Calculated properties

When an interstitial Cu atom (Cu_i) in cubic Ag2O is calculated with r2SCAN with HSE06 band edges, the (1+/0) donor level above the valence band is 0.99 eV and the donor ionization energy (1+/0) is 0.15 eV.
When Ti2CoIr2AgAl2 (space group P-4m2) is calculated with r²SCAN, the magnitude of e²qQ/h at the Co site is 3.18 MHz, the highest Co NQR frequency is 0.682 MHz, the Vzz(Ag) is 1.25 ×10²¹ V/m², the Ag quadrupolar asymmetry parameter ηQ is 0.00, the Vzz(Al) is 0.10 ×10²¹ V/m² and the Al quadrupolar asymmetry parameter ηQ is 0.88.
We ran r²SCAN on TmAl3(BO3)4 (space group R32) and found that its bulk/shear modulus ratio is 2.20, its longitudinal speed of sound is 8.60 km/s, its transverse wave speed cT is 4.58 km/s, its Debye sound velocity vD is 5.11 km/s, its Debye temp. is 734 K and its theoretical minimum κL is 2.3 W/m-K.
We ran r2SCAN+rVV10 on K2P (space group R-3m) and found that its DOS effective mass md* of the conduction band is 0.32 m_0, its Nc at room temperature is 4.5e+18 per cm³, its splitting between the lowest and second-lowest conduction bands is 1.66 eV, its effective mass of holes is 2.8 m_0, its valence-band density-of-states effective mass is 4.6 m_0 and its valence-band effective DOS at room temperature is 2.5e+20 per cm³.
We ran r²SCAN on fcc Pr (space group Fm-3m) and found that its Pr 5d contribution to N(EF) in states per eV per Pr atom is 1.27.
We ran r²SCAN on Sc4MgIr2Ga (space group R-3m) (remark: metallic, and in good metals electrons carry most of the heat) and found that its bulk/shear modulus ratio is 2.66, its longitudinal speed of sound is 4.82 km/s, its transverse wave speed cT is 2.41 km/s, its Debye sound velocity vD is 2.71 km/s, its Debye temp. is 307 K and its theoretical minimum κL is 0.78 W/m-K.
When FeCu4ZnAl2 (space group P4/mmm) is calculated with r²SCAN, the reflectance trough wavelength is 590 nm and the reflectance R(λ_dip) is 48 %.
We ran rVV10 on a Bi substitutional on Se (BiSe) in TaPtSe2Te2 (space group P-3m1) (1 of 8 replaced) and found that its substitutional energy is 0.50 eV.
We ran r2SCAN+rVV10 with HSE06 band edges on interstitial Se (Se_i) in BiInSe3 (space group R3m) (Δμ at the growth limit of lowest defect ΔHf) (remark: further charges may be stable) and found that its formation energy at the VBM for charge state 0 is 1.64 eV and its formation energy at the VBM for charge state -2 is 4.02 eV.
When CaCd5As4 (space group P-3m1) is calculated with PBEsol, the lowest zone-center optical phonon frequency (negative if imaginary) is 33.00 1/cm.
When a Zr substitutional on La (ZrLa) in La2W2O9 (space group P-1) (lattice site 2i, frac. coords [0.34, 0.85, 0.74]) is calculated with r2SCAN with HSE06 band edges (remark: further charges may be stable), the number of unpaired electrons per defect of charge +1 is 0.00 and the number of unpaired electrons per defect of charge 0 is 1.
We ran r2SCAN with HSE06 band edges on an interstitial H atom (H_i) in monoclinic YNbO4 (Δμ at the growth limit of lowest defect ΔHf) (remark: further charges may be stable) and found that its formation energy for EF in the middle of the band gap is 0.75 eV.
We ran r2SCAN+rVV10 on glassy Sn0.4Ga0.27In0.24Zn0.09O1.66 (remark: a learned potential made the glass) and found that its gravimetric density is 6.304 g cm⁻³, its Young's modulus E is 122.081 GPa, its average cation coordination is 5.372, its average bond distance is 2.048 angstrom and its energy of formation is -1.811 eV per atom.
We ran r2SCAN + SOC on YMnSi (space group P4/nmm) and found that its magnetocrystalline anisotropy constant is 0.33 MJ/m³ and its magnetic anisotropy energy (MAE) is 0.12 meV per magnetic atom.
When Ca2Pt4Sn3Sb (space group P-4m2) is calculated with r²SCAN, the real part of the dielectric constant at a wavelength of 633 nm is -7.8 and the imaginary part of the relative permittivity at 633 nm is 13.
When Ba2NiPtO6 (space group P3m1) is calculated with PBEsol, the formation energy is -1.67 eV per atom.